First-principles data

PBEsol+D3(BJ) run on monoclinic Al₃InSe₈ in Cm, #8 (remark: doubtful: it includes the strain energy of another functional's geometry) finished: alloy formation enthalpy from the C2/m parent compounds InSe₂ and AlSe₂ = 17.55 meV/atom